r2SCAN+rVV10 predicts that Ba2PtSbN (P4/mmm) has a reflectivity at 450 nm of 35 %, a reflectivity at 550 nm of 46 %, a reflectivity at 633 nm of 46 % and a reflectivity at 650 nm of 45 %. r²SCAN predicts that AuSb (Fm-3m) has a reflectivity at 450 nm of 82 %, a reflectivity at 550 nm of 73 %, a reflectivity at 633 nm of 79 % and a reflectivity at 650 nm of 80 %. r²SCAN predicts that Mg3In3Sn2 (Pmmm) has a reflectivity at 450 nm of 82 %, a reflectivity at 550 nm of 80 %, a reflectivity at 633 nm of 80 % and a reflectivity at 650 nm of 80 %. r²SCAN gives Al3Hf3Ni2Pd (P-62m, no. 189) a reflectivity at 450 nm of 57 %, a reflectivity at 550 nm of 57 %, a reflectivity at 633 nm of 57 % and a reflectivity at 650 nm of 56 %. r²SCAN predicts that Al5Cr (R-3c, no. 167) has a reflectivity at 450 nm of 65 %, a reflectivity at 550 nm of 63 %, a reflectivity at 633 nm of 62 % and a reflectivity at 650 nm of 61 %. r²SCAN predicts that Au6Bi2Ge (P-3m1, no. 164) has a reflectivity at 450 nm of 66 %, a reflectivity at 550 nm of 64 %, a reflectivity at 633 nm of 66 % and a reflectivity at 650 nm of 65 %. r²SCAN predicts that NbB2 (I41/amd) has a reflectivity at 450 nm of 62 %, a reflectivity at 550 nm of 79 %, a reflectivity at 633 nm of 81 % and a reflectivity at 650 nm of 81 %. r²SCAN gives GaIn2 (C2/m, no. 12) a reflectivity at 450 nm of 88 %, a reflectivity at 550 nm of 87 %, a reflectivity at 633 nm of 86 % and a reflectivity at 650 nm of 86 %. r²SCAN gives Pd4RhSb3Sr2 (P-4m2, no. 115) a reflectivity at 450 nm of 32 %, a reflectivity at 550 nm of 52 %, a reflectivity at 633 nm of 60 % and a reflectivity at 650 nm of 61 %. r²SCAN predicts that CuNi3 (I4/mmm, no. 139) has a reflectivity at 450 nm of 64 %, a reflectivity at 550 nm of 67 %, a reflectivity at 633 nm of 70 % and a reflectivity at 650 nm of 71 %. r²SCAN predicts that AgBa2In6Rh (P-3m1, no. 164) has a reflectivity at 450 nm of 56 %, a reflectivity at 550 nm of 47 %, a reflectivity at 633 nm of 53 % and a reflectivity at 650 nm of 52 %. r²SCAN gives ThCo2Ge2 (I4/mmm) a reflectivity at 450 nm of 41 %, a reflectivity at 550 nm of 42 %, a reflectivity at 633 nm of 41 % and a reflectivity at 650 nm of 41 %. r²SCAN predicts that BaGaInMg2 (I4mm, no. 107) has a reflectivity at 450 nm of 47 %, a reflectivity at 550 nm of 57 %, a reflectivity at 633 nm of 60 % and a reflectivity at 650 nm of 60 %. r²SCAN predicts that InMgPt2 (P4/mmm, no. 123) has a reflectivity at 450 nm of 55 %, a reflectivity at 550 nm of 52 %, a reflectivity at 633 nm of 56 % and a reflectivity at 650 nm of 57 %. r²SCAN predicts that P2Rh2Sr (I4/mmm, no. 139) has a reflectivity at 450 nm of 36 %, a reflectivity at 550 nm of 37 %, a reflectivity at 633 nm of 44 % and a reflectivity at 650 nm of 43 %. r²SCAN predicts that Ag8Ba3Mg3 (Immm, no. 71) has a reflectivity at 450 nm of 67 %, a reflectivity at 550 nm of 68 %, a reflectivity at 633 nm of 70 % and a reflectivity at 650 nm of 70 %.